Within r²SCAN+rVV10, Ge2SbTe4 in #12 is found to have an absorption of a small sphere in water (400 to 700 nm) of 10 μm²/μm³ and an absorption of a small sphere in water (700 to 1350 nm) of 2.9 μm²/μm³.

Nb10Ga6C in #162 was studied in r²SCAN, where its absorption of a small sphere in water (400 to 700 nm) equals 13 μm²/μm³ and its absorption of a small sphere in water (700 to 1350 nm) equals 4.2 μm²/μm³.

Within r²SCAN+rVV10, Ba6GaBr5 in C2/m is found to have an absorption of a small sphere in water (400 to 700 nm) of 31 μm²/μm³ and an absorption of a small sphere in water (700 to 1350 nm) of 19 μm²/μm³.

Nb4Rh in #166 was studied in r²SCAN, where its absorption of a small sphere in water (400 to 700 nm) equals 11 μm²/μm³ and its absorption of a small sphere in water (700 to 1350 nm) equals 2.5 μm²/μm³.

Hf5NbN6 in C2/m was studied in r²SCAN, where its absorption of a small sphere in water (400 to 700 nm) equals 32 μm²/μm³ and its absorption of a small sphere in water (700 to 1350 nm) equals 1.7 μm²/μm³.

VNiB2 in #62 was studied in r²SCAN, where its absorption of a small sphere in water (400 to 700 nm) equals 14 μm²/μm³ and its absorption of a small sphere in water (700 to 1350 nm) equals 4.4 μm²/μm³.

Within r²SCAN, CaAg5In7 in #44 is found to have an absorption of a small sphere in water (400 to 700 nm) of 11 μm²/μm³ and an absorption of a small sphere in water (700 to 1350 nm) of 2.4 μm²/μm³.

TaCo5 in #65 was studied in r²SCAN, where its absorption of a small sphere in water (400 to 700 nm) equals 8.3 μm²/μm³ and its absorption of a small sphere in water (700 to 1350 nm) equals 3.3 μm²/μm³.

Within r²SCAN, BaGaSn in #187 is found to have an absorption of a small sphere in water (400 to 700 nm) of 14 μm²/μm³ and an absorption of a small sphere in water (700 to 1350 nm) of 8.5 μm²/μm³.

VCrC in #156 was studied in r²SCAN, where its absorption of a small sphere in water (400 to 700 nm) equals 10 μm²/μm³ and its absorption of a small sphere in water (700 to 1350 nm) equals 3.6 μm²/μm³.

Within r²SCAN, B2 TiFe is found to have an absorption of a small sphere in water (400 to 700 nm) of 6.3 μm²/μm³ and an absorption of a small sphere in water (700 to 1350 nm) of 2.4 μm²/μm³.

VRuBi in #129 was studied in r²SCAN+rVV10, where its absorption of a small sphere in water (400 to 700 nm) equals 7.7 μm²/μm³ and its absorption of a small sphere in water (700 to 1350 nm) equals 3.3 μm²/μm³.

YZrSb2 in #166 was studied in r²SCAN+rVV10, where its absorption of a small sphere in water (400 to 700 nm) equals 13 μm²/μm³ and its absorption of a small sphere in water (700 to 1350 nm) equals 8.8 μm²/μm³.

Within r²SCAN+rVV10, CuNb2S4 in #156 is found to have an absorption of a small sphere in water (400 to 700 nm) of 6.4 μm²/μm³ and an absorption of a small sphere in water (700 to 1350 nm) of 2.3 μm²/μm³.

Pt2AgSn in #123 was studied in r²SCAN, where its absorption of a small sphere in water (400 to 700 nm) equals 15 μm²/μm³ and its absorption of a small sphere in water (700 to 1350 nm) equals 6.3 μm²/μm³.

YRh2IrGa4 in #166 was studied in r²SCAN, where its absorption of a small sphere in water (400 to 700 nm) equals 17 μm²/μm³ and its absorption of a small sphere in water (700 to 1350 nm) equals 5.6 μm²/μm³.

Within r²SCAN, La5Pd2Ge5 in #12 is found to have an absorption of a small sphere in water (400 to 700 nm) of 15 μm²/μm³ and an absorption of a small sphere in water (700 to 1350 nm) of 5.8 μm²/μm³.

Within r²SCAN, Ca5Rh19P12 in #189 is found to have an absorption of a small sphere in water (400 to 700 nm) of 14 μm²/μm³ and an absorption of a small sphere in water (700 to 1350 nm) of 4.8 μm²/μm³.

Within r²SCAN, MgSc3S4 in #139 is found to have an absorption of a small sphere in water (400 to 700 nm) of 41 μm²/μm³ and an absorption of a small sphere in water (700 to 1350 nm) of 9.6 μm²/μm³.

Within r²SCAN, NbAs in #187 is found to have an absorption of a small sphere in water (400 to 700 nm) of 10 μm²/μm³ and an absorption of a small sphere in water (700 to 1350 nm) of 3.1 μm²/μm³.

K2LiZnF6 in Fm-3m was studied in r²SCAN, where its absorption of a small sphere in water (400 to 700 nm) equals 8.2 μm²/μm³ and its absorption of a small sphere in water (700 to 1350 nm) equals 16 μm²/μm³.

CaCu3Ge in #63 was studied in r²SCAN, where its absorption of a small sphere in water (400 to 700 nm) equals 27 μm²/μm³ and its absorption of a small sphere in water (700 to 1350 nm) equals 4.3 μm²/μm³.

ZrNb2C2 in Immm was studied in r²SCAN, where its absorption of a small sphere in water (400 to 700 nm) equals 14 μm²/μm³ and its absorption of a small sphere in water (700 to 1350 nm) equals 6.3 μm²/μm³.

Within r²SCAN, Pd7GeSb2 in #139 is found to have an absorption of a small sphere in water (400 to 700 nm) of 19 μm²/μm³ and an absorption of a small sphere in water (700 to 1350 nm) of 4.2 μm²/μm³.

Ba2SnBiAs in #11 was studied in r²SCAN+rVV10, where its absorption of a small sphere in water (400 to 700 nm) equals 10 μm²/μm³ and its absorption of a small sphere in water (700 to 1350 nm) equals 2.6 μm²/μm³.

SrZn6Si2 in #123 was studied in r²SCAN, where its absorption of a small sphere in water (400 to 700 nm) equals 9.1 μm²/μm³ and its absorption of a small sphere in water (700 to 1350 nm) equals 4.2 μm²/μm³.

Ti3TaNb4 in #71 was studied in r²SCAN, where its absorption of a small sphere in water (400 to 700 nm) equals 16 μm²/μm³ and its absorption of a small sphere in water (700 to 1350 nm) equals 4.0 μm²/μm³.

Within r²SCAN, HfAgAu4 in #12 is found to have an absorption of a small sphere in water (400 to 700 nm) of 14 μm²/μm³ and an absorption of a small sphere in water (700 to 1350 nm) of 8.7 μm²/μm³.

Sc4GaGeC2 in P-6m2 was studied in r²SCAN, where its absorption of a small sphere in water (400 to 700 nm) equals 21 μm²/μm³ and its absorption of a small sphere in water (700 to 1350 nm) equals 5.5 μm²/μm³.

Ti2Nb3Mo2 in #12 was studied in r²SCAN, where its absorption of a small sphere in water (400 to 700 nm) equals 12 μm²/μm³ and its absorption of a small sphere in water (700 to 1350 nm) equals 3.7 μm²/μm³.

Within r²SCAN, Sc4SnGeC in #63 is found to have an absorption of a small sphere in water (400 to 700 nm) of 14 μm²/μm³ and an absorption of a small sphere in water (700 to 1350 nm) of 3.9 μm²/μm³.

Sc3Bi2Sb in #71 was studied in r²SCAN+rVV10, where its absorption of a small sphere in water (400 to 700 nm) equals 12 μm²/μm³ and its absorption of a small sphere in water (700 to 1350 nm) equals 4.0 μm²/μm³.